First-principles data

We ran rev-vdW-DF2 on TlHgF6 [P-1, no. 2] and found that its calculated electronic band gap is 0.00 eV.
We ran MS-PBEl on RbF2 [I4/mmm, no. 139] (+3% uniaxial strain along [100]) and found that its calculated electronic band gap is 0.00 eV.
When CoPt4Cd [P4/mmm] is calculated with DFT (r2SCAN), the calculated electronic band gap is 0.00 eV.
When a (100) thin film of Co3Si (about 8 Å thick, with Rh for the outermost Co) is calculated with hybrid DFT (HSE06), the calculated electronic band gap is 0.00 eV.
We ran DFT (r2SCAN) on CaPdBi2O6 [R3] (on the lattice of SrPdBi2O6) and found that its calculated electronic band gap is 1.37 eV.
We ran optB88-vdW on Zn2CuPdLa4 [P-6m2, no. 187] and found that its calculated electronic band gap is 0.00 eV.
We ran DFT (r2SCAN) on ZrNb2 [P63/mmc] and found that its calculated electronic band gap is 0.00 eV.
We ran hybrid DFT (HSE06) on PuRb2Br6 [Fm-3m, no. 225] and found that its calculated electronic band gap is 2.32 eV.
When AlAgPd2 [P4/mmm, no. 123] is calculated with DFT (PBEsol), the calculated electronic band gap is 0.00 eV.
We ran hybrid DFT (HSE06) on dysprosium aluminate [P6_3/mmc, no. 194] (remark: 4f levels left out) and found that its calculated electronic band gap is 5.26 eV.
We ran hybrid DFT (HSE06) on the (110) surface of Ru3Ir2NiAl2 [P4/mmm] (3.9 Å film) and found that its calculated electronic band gap is 0.00 eV.
When PdSrP [P-6m2, no. 187] is calculated with DFT (r2SCAN), the calculated electronic band gap is 0.00 eV.